Crystal, Space group, Method, Result
Al₃Sr₂, "Fdd2, No. 43", optB86b-vdW, unit-cell volume (40 atoms) 1097 Å³; volume per atom 27.44 Å³
Hg4SSe3, Cm, MACE-MPA-0 (machine-learned potential), unit-cell volume 481.1 Å³; number of formula units Z 2